According to DFT (PBEsol), BaSb2 [Cmmm] has a unit cell volume of 214.2 Å³, a number of formula units Z of 2 and a volume per atom of 35.70 Å³.
At the HSE06 hybrid DFT level, SrNi2Si2 [I4/mmm] shows a unit cell volume (10 atoms) of 168.3 Å³ and a volume per atom of 16.83 Å³.
According to r²SCAN+rVV10, demicheleite-(Br) (BiSBr) [Pnma] has a unit cell volume (12 atoms) of 328.2 Å³ and a volume per atom of 27.35 Å³.
According to HSE06 hybrid DFT, Ba2STe [R-3m] has a unit cell volume (hexagonal axes) of 454.7 Å³ and a number of formula units Z of 3.
At the r2SCAN meta-GGA level, Sc4MgCo6Ge6 [Im-3m] shows a unit cell volume of 510.7 Å³ and a number of formula units Z of 2.
According to Stillinger-Weber (force field), ZnHg5Te6 [P31m] has a unit cell volume of 393.1 Å³, a number of formula units Z of 1 and a volume per atom of 32.76 Å³.
According to MACE-MPA-0 (machine-learned potential), MgCd2ZnTe4 [R3m] has a unit cell volume (hexagonal axes, 24 atoms) of 828.1 Å³.
At the r²SCAN+rVV10 level, Ba2RuPtP [P4/nmm] shows a unit cell volume of 271.3 Å³ and a number of formula units Z of 2.
According to r2SCAN meta-GGA, TaRu3 [Pm-3m] has a unit cell volume (Z = 1) of 58.06 Å³.
At the GFN1-xTB (tight binding) level, In2Al2BP5 [Cm] shows a unit cell volume (20 atoms) of 421.7 Å³ and a volume per atom of 21.08 Å³.
According to DFT (PBEsol), BaCuSF [P4/nmm] has a unit cell volume (Z = 2) of 145.9 Å³.
At the TPSS level, Bi [Pmma] (remark: doubtful: it relaxed to a cell whose proportions differ from the given one's by over 8%) shows a unit cell volume of 66.75 Å³ and a number of atoms in the cell of 2.
At the r²SCAN+rVV10 level, Rb3ICl2 [P-3m1] shows a unit cell volume (Z = 1) of 234.9 Å³.
At the r²SCAN+rVV10 level, La2FeTe4 [Pbam] shows a unit cell volume of 451.2 Å³ and a number of atoms in the cell of 14.
According to mBEEF, CsAlTe2 [C2/c] has a unit cell volume of 710.8 Å³, a number of atoms in the cell of 16 and a volume per atom of 44.43 Å³.
According to r²SCAN+SOC, NbMoRuPt [Pmmm] has a unit cell volume (Z = 1) of 61.30 Å³.